Calculated properties

Li2BeH4 (space group P21/c)
functional: r²SCAN
B0: 29 GPa